We ran r²SCAN on Eu3CdO (Pm-3m) and found that its conventional cell volume is 128.2 Å³ and its number of formula units Z is 1.
We ran r²SCAN on Mg3Pt3Bi2Sb (P3m1) and found that its conventional cell volume is 197.5 Å³, its number of atoms in the cell is 9 and its volume per atom is 21.95 Å³.
We ran SevenNet-l3i5 (machine-learned potential) on ZnSe (P63/mmc) and found that its volume of the unit cell (4 atoms) is 77.56 Å³ and its volume per atom is 19.39 Å³.
We ran r²SCAN on Au2InSn2Si3 (P3m1) and found that its cell volume V (8 atoms) is 193.9 Å³ and its volume per atom is 24.24 Å³.
We ran r²SCAN on CuAl3As2Te2 (P-4m2) and found that its unit cell volume is 200.3 Å³, its number of formula units Z is 1 and its volume per atom is 25.04 Å³.
We ran PET-OMat-S (machine-learned potential) on Ta5Ni (P-1) and found that its unit cell volume is 102.7 Å³ and its number of formula units Z is 1.
We ran PET-OMat-S (machine-learned potential) on Ta2Ge3 (I4/mmm) and found that its unit cell volume is 167.5 Å³ and its number of formula units Z is 2.
When MgNb3 (Pm-3n) is calculated with LDA, the unit cell volume is 140.3 Å³ and the number of atoms in the cell is 8.
When Fe5B12N12Se5 (P-1) is calculated with r²SCAN, the cell volume (68 atoms) is 912.6 Å³ and the volume per atom is 13.42 Å³.
We ran Stillinger-Weber (force field) on Cd2Zn5Se7 (R3m) and found that its cell volume (hexagonal axes, Z = 3) is 1012 Å³.
We ran PBEsol on AuCu4In2Sn (Pmm2) and found that its volume of the unit cell is 141.7 Å³ and its number of formula units Z is 1.
We ran PBEsol on Ba3FeNb2O9 (P-3m1) and found that its unit-cell volume (Z = 1) is 200.4 Å³.
When Rb2Ga7Te (Cmce) is calculated with r2SCAN+rVV10, the unit cell volume is 2241 Å³ and the number of atoms in the cell is 80.
When Sc2MgO4 (R3m) is calculated with LDA, the unit cell volume (hexagonal axes, Z = 3) is 246.3 Å³.
We ran r²SCAN on La3Au4 (R-3) and found that its unit-cell volume (hexagonal axes) is 1081 Å³, its number of formula units Z is 6 and its volume per atom is 25.73 Å³.
We ran BKS (force field) on low quartz (SiO2) and found that its conventional cell volume is 114.3 Å³, its number of formula units Z is 3 and its volume per atom is 12.70 Å³.
We ran PBEsol on B2 NiAl (Pm-3m) and found that its unit-cell volume is 23.55 Å³, its number of formula units Z is 1 and its volume per atom is 11.77 Å³.
We ran PBE+rVV10L on ZnHF (F-43m) and found that its cell volume V is 120.7 Å³ and its number of formula units Z is 4.
When Tl2OsO2Cl4 (I4/mmm) is calculated with r2SCAN+rVV10, the unit cell volume is 419.2 Å³, the number of formula units Z is 2 and the volume per atom is 23.29 Å³.
We ran GFN1-xTB (tight binding) on GaAlP2 (P-4m2) and found that its unit cell volume is 87.69 Å³, its number of formula units Z is 1 and its volume per atom is 21.92 Å³.
When Li3La (Pm-3m) is calculated with PBEsol, the unit cell volume is 104.8 Å³ and the number of formula units Z is 1.
We ran r2SCAN+rVV10 on C4H10Cl2N10Zn (C2/c) and found that its volume of the conventional unit cell (Z = 4) is 1142 Å³.
We ran r2SCAN+rVV10 on K2MnU2S6 (C2/m) and found that its volume of the conventional unit cell is 592.7 Å³, its number of formula units Z is 2 and its volume per atom is 26.94 Å³.
When Cd5SeTe4 (I-4) is calculated with PBEsol+D3, the conventional cell volume is 642.6 Å³ and the number of formula units Z is 2.